DFT results

Ag2AuVSe4 (P-42m)
functional: SevenNet-l3i5 (machine-learned potential)
elastic Debye temperature: 102.5 K

MoO₂(010) with a Pd(111) overlayer
functional: r2SCAN+rVV10
work of separation: 1.39 J/m²
work of adhesion (at most twice the metal's surface energy): 1.39 J/m²
contact angle: 105 degrees
spacing: 1.71 Å